Calculated properties

Heusler Mn2VAl [Fm-3m] | revTPSS | magnetic moment per formula unit 2.0 μB
monoclinic Li₃ScTi₂Se₆ [No. 12] | DFT-r2SCAN | magnetic moment per formula unit 2.00 μB
Ca2B6O11 [P21/c] | DFT-r2SCAN | magnetic moment per formula unit 0.00 μB
hexagonal ZnTi₃N₂ [No. 194] | DFT-r2SCAN | magnetic moment per formula unit 0.00 μB
monoclinic Mo₅Cr₁₁ [No. 6] | r2SCAN+rVV10 | magnetic moment per formula unit 0.12 μB
orthorhombic PbIBr [No. 62] | rev-vdW-DF2 | magnetic moment per formula unit 0.00 μB
orthorhombic TlTaWO₆ [No. 46] | DFT-r2SCAN | magnetic moment per formula unit 0.00 μB
rhombohedral Ag₂BeGa₂O₅ [No. 160] | DFT-r2SCAN | magnetic moment per formula unit 0.00 μB
tetragonal Eu₂ZnGe₂OS₆ [No. 113] | vdW-DF-cx (remark: in its own antiferromagnetic order) | magnetic moment per formula unit 0.00 μB
rhombohedral Gd₆TeO₁₂ [No. 148] | SOGGA11 (remark: other calculations of this phase find no net moment) | magnetic moment per formula unit 42.00 μB
rhombohedral Y₉Al₅S₂₁ [No. 146] | DFT-r2SCAN | magnetic moment per formula unit 0.00 μB
orthorhombic AuCoO₃ [No. 63] | DFT-r2SCAN | magnetic moment per formula unit 0.00 μB
orthorhombic IrSnAs [No. 31] | r2SCAN+rVV10 | magnetic moment per formula unit 0.00 μB
orthorhombic EuGa₂Te₄ [No. 66] | PBE+U | magnetic moment per formula unit 0.00 μB
Ba3FeC4 [P-1] | DFT-HSE06 (remark: another spin order may be lower) | magnetic moment per formula unit 1.20 μB
Ba2HfSe2S2 [I4/mmm] | r2SCAN+rVV10 | magnetic moment per formula unit 0.00 μB
monoclinic C₂H₈CuMoN₂O₄ [No. 14] | r2SCAN+rVV10 | magnetic moment per formula unit 1.00 μB
orthorhombic Ce₃B₁₄ [No. 65] | DFT-PBE | magnetic moment per formula unit 0.00 μB
tetragonal Cu₂CoSnS₄ [No. 121] | DFT (LDA) (remark: not the ground state) | magnetic moment per formula unit 2.77 μB
orthorhombic RuFe₂ [No. 69] | RPBE (remark: another spin order may be lower) | magnetic moment per formula unit 5.86 μB
Mn2Be [I4/mcm] | DFT-r2SCAN (remark: the magnetic order is undecided) | magnetic moment per formula unit 0.00 μB
trigonal CdMn₃Te₄ [No. 164] | DFT-r2SCAN (remark: not the ground state) | magnetic moment per formula unit 14.56 μB
YInN2 [Pnma] | DFT-HSE06 | magnetic moment per formula unit 0.00 μB
hexagonal Ti₂Co₁₂P₇ [No. 174] | DFT-r2SCAN | magnetic moment per formula unit 7.44 μB